* ZrTiSe4 (P-3m1, no. 164): PBE+D3(BJ) unit-cell volume 268.1 Å³, number of formula units Z 2
* ordered MgSe0.25Te0.75 (Pmn21, no. 31): TPSSh unit cell volume 512.1 Å³, number of atoms in the cell 16
* CaCdMo2O8 (I-4): DFT-PBEsol unit cell volume (24 atoms) 301.1 Å³
* Co3Pd2Ni3 (Pmmm, no. 47): DFT-PBEsol unit-cell volume 92.48 Å³, number of formula units Z 1, volume per atom 11.56 Å³
* Zr2TiV6Mn3 (Immm, no. 71): DFT-PBEsol cell volume (24 atoms) 331.1 Å³
* La4CuGaAs2F2 (P63/mmc, no. 194): DFT-PBEsol volume of the unit cell 456.0 Å³, number of formula units Z 2, volume per atom 22.80 Å³
* In4P3As (P3m1): DFT-r2SCAN unit cell volume (8 atoms) 211.3 Å³
* NbPtSi (Pnma): DFT (LDA) unit cell volume (12 atoms) 176.4 Å³, volume per atom 14.70 Å³
* Ca2AgSi (Fm-3m, no. 225): r²SCAN+SOC volume of the unit cell (Z = 4) 378.5 Å³
* C16 Al2Cu: DFT-r2SCAN cell volume 172.5 Å³, number of formula units Z 4
* cubic perovskite CaTiO3: DFT-r2SCAN volume of the unit cell (Z = 1) 57.15 Å³
* Mg3N2 (R-3c): SevenNet-0 (machine-learned potential) unit cell volume (hexagonal axes, 30 atoms) 367.1 Å³
* MgY2O4 (I4/mmm, no. 139): AM05 volume of the conventional unit cell (14 atoms) 166.1 Å³, volume per atom 11.86 Å³
* Cs2AgAuCl6 (I4/mmm): DFT-r2SCAN unit-cell volume (20 atoms) 593.2 Å³
* gray As (R-3m, no. 166): r²SCAN+rVV10 conventional cell volume (hexagonal axes, 6 atoms) 131.6 Å³
* antimonselite (Sb2Se3): HSE06+D3 unit cell volume (Z = 4) 551.9 Å³
* BaAlSiH (P3m1, no. 156): r²SCAN+rVV10 unit-cell volume (Z = 1) 83.88 Å³
* SrAg3Al2 (P6/mmm): DFT-r2SCAN conventional cell volume (6 atoms) 124.0 Å³
* Rh2BeGe (Fm-3m, no. 225): r²SCAN+rVV10 cell volume 193.9 Å³, number of atoms in the cell 16
* MgTiAu4 (Cmmm, no. 65): DFT (LDA) conventional cell volume 195.3 Å³, number of atoms in the cell 12
* Y2VO4(PO4) (I-4m2, no. 119): DFT-r2SCAN volume of the unit cell (24 atoms) 304.1 Å³
* SnHg4Se2Te3 (Cm, no. 8): DFT-r2SCAN unit cell volume (Z = 2) 603.6 Å³
* hexagonal diamond Si (P63/mmc, no. 194): DFT (LDA) volume of the conventional unit cell (4 atoms) 79.85 Å³
* ordered Sc0.75In0.25N (C2/m, no. 12): SOGGA volume of the unit cell 183.6 Å³, number of atoms in the cell 16, volume per atom 11.48 Å³
* CuIn4 (C2/m): DFT-PBEsol unit cell volume (10 atoms) 223.6 Å³, volume per atom 22.36 Å³
* TiPd2In (P4/mmm): optB86b-vdW cell volume V (4 atoms) 66.80 Å³
* Ta6WGe7 (C2/m, no. 12): MACE-MPA-0 (machine-learned potential) unit-cell volume 496.9 Å³, number of atoms in the cell 28
* CsSc(SeO3)2 (Pnma, no. 62): DFT-PBEsol conventional cell volume 689.6 Å³, number of atoms in the cell 40, volume per atom 17.24 Å³
* Ti2CuPd5 (I4/mmm, no. 139): HSEsol unit cell volume (16 atoms) 226.6 Å³
* rocksalt LiCl (Fm-3m, no. 225): PET-OMAD-S+D3(BJ) (machine-learned potential) cell volume V 123.5 Å³, number of atoms in the cell 8, volume per atom 15.44 Å³
* In4AuSb2As3 (Imm2): DFT-r2SCAN cell volume V 600.3 Å³, number of formula units Z 2
* Ru2VSi (Fm-3m, no. 225): r²SCAN+rVV10 conventional cell volume 203.7 Å³, number of formula units Z 4